compound; symmetry; case; theory; result
La4Mn5Si4O22; C2/m; -; r²SCAN+U and PBEsol+U; "electronic permittivity 4.75; refractive index 2.18; birefringence 0.189; reflectance below the gap 0.138; electronic polarisability 55.6 Å³ per formula unit; highest polar longitudinal frequency 1126 cm-1"
bismuthinite (Bi2S3); Pnma; Mg on Bi's site, site 4c at 0.34 0.25 0.97, in the growth that favours it most; r²SCAN+rVV10 with HSE06 band edges; "formation energy with Fermi level at valence band top (charge +1) 0.58 eV; formation energy with Fermi level at valence band top (charge -1) 1.86 eV"
BaMg2FeH8; P-3m1; -; r2SCAN; distance to the next valence band 0.11 eV
C₁₃H₁₄N₄OS; P2₁; -; r²SCAN+rVV10; "electron mass (along a) 2.1 m_e; electron mass (normal to the ab plane) 13 m_e; electron mass (along b) 21 m_e"